First-principles data

compound & symmetry & method & result & lab value \\
\hline
CaAl4O7 & Pmn21 & r²SCAN & phonon frequency ω of the mode with the highest Raman intensity 230 1/cm; integrated intensity of the strongest Raman line as a percentage of the total 20; differential Raman cross section per unit volume of the strongest line 20 ×10⁻⁹ per cm per sr; total Raman scattering efficiency 100 ×10⁻⁹ per cm per sr; orientationally averaged clamped-ion permittivity 2.62 & - \\
Ni2MnAl & Fm-3m & r²SCAN & phonon frequency ω of the mode with the highest Raman intensity 192 1/cm & - \\
GaSiAsSe & P3m1 & r2SCAN+rVV10 and r2SCAN & phonon frequency ω of the mode with the highest Raman intensity 145 1/cm; integrated intensity of the strongest Raman line as a percentage of the total 58; differential Raman cross section per unit volume of the strongest line 4700 ×10⁻⁹ per cm per sr; total Raman scattering efficiency 8200 ×10⁻⁹ per cm per sr; orientationally averaged clamped-ion permittivity 8.16 & - \\
PS3F & Pc & r2SCAN+rVV10 and r2SCAN & phonon frequency ω of the mode with the highest Raman intensity 58 1/cm; integrated intensity of the strongest Raman line as a percentage of the total 20; differential Raman cross section per unit volume of the strongest line 1100 ×10⁻⁹ per cm per sr; total Raman scattering efficiency 5700 ×10⁻⁹ per cm per sr; orientationally averaged clamped-ion permittivity 3.93 & - \\
monoclinic Y2O3 & C2/m & r²SCAN & phonon frequency ω of the mode with the highest Raman intensity 148 1/cm; integrated intensity of the strongest Raman line as a percentage of the total 10; differential Raman cross section per unit volume of the strongest line 31 ×10⁻⁹ per cm per sr; total Raman scattering efficiency 310 ×10⁻⁹ per cm per sr; orientationally averaged clamped-ion permittivity 4.03 & Y2O3 (Ia-3): electronic permittivity 3.7 (from n squared) \\
D03 TaW3 & - & r²SCAN & phonon frequency ω of the mode with the highest Raman intensity 177 1/cm & - \\
BaNd2PtO5 & P4/mbm & r²SCAN & phonon frequency ω of the mode with the highest Raman intensity 177 1/cm; integrated intensity of the strongest Raman line as a percentage of the total 51; differential Raman cross section per unit volume of the strongest line 200 ×10⁻⁹ per cm per sr; total Raman scattering efficiency 390 ×10⁻⁹ per cm per sr; orientationally averaged clamped-ion permittivity 5.22 & - \\
10H-ZnS & P63mc & r²SCAN & phonon frequency ω of the mode with the highest Raman intensity 274 1/cm; integrated intensity of the strongest Raman line as a percentage of the total 41; differential Raman cross section per unit volume of the strongest line 15 ×10⁻⁹ per cm per sr; total Raman scattering efficiency 37 ×10⁻⁹ per cm per sr; orientationally averaged clamped-ion permittivity 5.42 & ZnS (zincblende, F-43m): electronic permittivity 5 \\
Ba4HfO6 & R-3c & r²SCAN & phonon frequency ω of the mode with the highest Raman intensity 78 1/cm; integrated intensity of the strongest Raman line as a percentage of the total 28; differential Raman cross section per unit volume of the strongest line 33 ×10⁻⁹ per cm per sr; total Raman scattering efficiency 120 ×10⁻⁹ per cm per sr; orientationally averaged clamped-ion permittivity 4.01 & - \\
Mg2CdZnO4 & I-42m & r²SCAN & phonon frequency ω of the mode with the highest Raman intensity 485 1/cm; integrated intensity of the strongest Raman line as a percentage of the total 53; differential Raman cross section per unit volume of the strongest line 86 ×10⁻⁹ per cm per sr; total Raman scattering efficiency 160 ×10⁻⁹ per cm per sr; orientationally averaged clamped-ion permittivity 3.69 & - \\
BaHfGe2O7 & C2 & r²SCAN & phonon frequency ω of the mode with the highest Raman intensity 872 1/cm; integrated intensity of the strongest Raman line as a percentage of the total 17; differential Raman cross section per unit volume of the strongest line 61 ×10⁻⁹ per cm per sr; total Raman scattering efficiency 350 ×10⁻⁹ per cm per sr; orientationally averaged clamped-ion permittivity 3.48 & - \\